{"compound": "Hg3CdSe3Te", "space_group": "R3m", "method": "Stillinger-Weber (force field)", "volume of the unit cell (hexagonal axes, 24 atoms) [Å³]": 705.7}
{"compound": "AuK5Sb2", "space_group": "R-3m", "method": "PET-OMat-S (machine-learned potential)", "volume of the unit cell (hexagonal axes, Z = 3) [Å³]": 911.9}
{"compound": "FeSr2O3Cl", "space_group": "P4/nmm", "method": "r2SCAN+U", "volume of the unit cell (Z = 2) [Å³]": 222.0}
{"compound": "AgCdGaTe3", "space_group": "P1", "method": "MACE-MPA-0 (machine-learned potential)", "volume of the unit cell [Å³]": 201.2, "number of formula units Z": 1, "volume per atom [Å³]": 33.54}
{"compound": "CoHf2N", "space_group": "Cmcm", "method": "r2SCAN", "volume of the unit cell [Å³]": 220.5, "number of atoms in the cell": 16, "volume per atom [Å³]": 13.78}
{"compound": "Mg3CdTeSSe2", "space_group": "Amm2", "method": "PBEsol", "volume of the unit cell [Å³]": 435.6, "number of formula units Z": 2}
{"compound": "BaMg5Sb4", "space_group": "P3m1", "method": "HSEsol", "volume of the unit cell (10 atoms) [Å³]": 306.5}
{"compound": "vanadium pentasulfide", "space_group": "Cmmm", "method": "MACE-MPA-0 (machine-learned potential)", "volume of the unit cell [Å³]": 301.1, "number of atoms in the cell": 14, "volume per atom [Å³]": 21.51}